DFT results

LaSeF (10-12) covered by GdInO3 (11-20); r2SCAN+rVV10 with HSE06 band edges (remark: 4f levels left out); VBO (GdInO3 relative to LaSeF): -1.61 eV; CBO (GdInO3 relative to LaSeF): -0.513 eV